compound & symmetry & case & functional & Seebeck coefficient at 600 K (doping 1e+18 per cm³) [μV/K] & Seebeck coefficient at 600 K (doping 1e+19 per cm³) [μV/K] & Seebeck coefficient at 600 K (doping 1e+20 per cm³) [μV/K] & Seebeck coefficient at 600 K (doping 1e+21 per cm³) [μV/K] \\
\hline
S5 Sr2 Zn1 Zr1 & No. 36 & negative charge carriers (e⁻) & r²SCAN+SOC & -588 & -390 & -196 & -42 \\
Ba1 O9 Ti4 & No. 59 & negative charge carriers (e⁻) & r²SCAN+SOC & -717 & -519 & -322 & -142 \\
S1 Se5 Sr6 & No. 12 & negative charge carriers (e⁻) & r²SCAN+SOC & -581 & -384 & -195 & -55 \\
La3ZnAlS7 & P63 & holes & HSE06+SOC & 649 & 451 & 259 & 99 \\